Calculated properties

NiCoB2 (space group Pmn21) / PET-OMat-S (machine-learned potential) / unit cell volume 63.06 Å³ / number of atoms in the cell 8
bridgmanite (magnesium metasilicate) / rigid-ion Morse (force field) / unit cell volume (20 atoms) 173.6 Å³
Ti3NbSi8 (space group Cm) / MACE-MPA-0 (machine-learned potential) / unit cell volume (Z = 2) 347.6 Å³
AuAlSnSe4 (space group I-4) / rVV10 / unit cell volume (14 atoms) 379.9 Å³
Ba2CuNiGe6 (space group Amm2) / DFT-PBEsol / unit cell volume 401.2 Å³ / number of formula units Z 2 / volume per atom 20.06 Å³
Ru2Si (space group C2/m) / PET-OMAD-S (machine-learned potential) / unit cell volume (12 atoms) 153.9 Å³
YRu (space group Pm-3m) / DFT-HSE06 / unit cell volume 38.74 Å³ / number of formula units Z 1 / volume per atom 19.37 Å³
GaAlP2 (space group P2/m) / PET-MAD-S 1.6 (machine-learned potential) / unit cell volume 166.5 Å³ / number of formula units Z 2 / volume per atom 20.81 Å³
CoRu2Sb (space group Fm-3m) / DFT-PBEsol / unit cell volume (Z = 4) 227.3 Å³
Cu2ZnAs2 (space group I4/mmm) / r2SCAN+rVV10 / unit cell volume (Z = 2) 160.0 Å³
Li2Ni3S4 (space group Fmmm) / DFT-PBE / unit cell volume (Z = 4) 754.2 Å³
CoRuB2 (space group Cmcm) / DFT-r2SCAN / unit cell volume (16 atoms) 138.1 Å³
PdCrSb2 (space group P-3m1) / DFT-PBEsol / unit cell volume 79.85 Å³ / number of atoms in the cell 4 / volume per atom 19.96 Å³
Cu2SeBr2 (space group Pmmm) / rev-vdW-DF2 / unit cell volume 130.5 Å³ / number of formula units Z 1
CoNiAl3 (space group P3m1) / DFT-r2SCAN / unit cell volume 67.00 Å³ / number of formula units Z 1
MgGe2SnS5 (space group P3m1) / rev-vdW-DF2 / unit cell volume 189.2 Å³ / number of formula units Z 1
ScAl2In3Se6 (space group Cm) / DFT-PBEsol / unit cell volume 558.3 Å³ / number of atoms in the cell 24
barium carbonate (space group R3m) / DFT-HSE06 / unit cell volume (hexagonal axes) 229.3 Å³ / number of atoms in the cell 15 / volume per atom 15.29 Å³
CaScMo2O8 (space group I-4) / r2SCAN+U / unit cell volume (24 atoms) 283.7 Å³
Sc5Ir2Ga5 (space group Immm) / DFT-r2SCAN / unit cell volume (24 atoms) 433.0 Å³
γ-Fe2WO6 / r2SCAN+U / unit cell volume 381.2 Å³ / number of atoms in the cell 36
Mg20Sb13 (space group P-1) / r2SCAN+rVV10 / unit cell volume 1924 Å³ / number of formula units Z 2 / volume per atom 29.15 Å³
BaSnZnSb2 (space group Cmc2_1) / BEEF-vdW / unit cell volume (20 atoms) 657.2 Å³ / volume per atom 32.86 Å³
PbHgMnCl6 (space group P-31c) / r2SCAN+U+rVV10 / unit cell volume 476.6 Å³ / number of atoms in the cell 18 / volume per atom 26.48 Å³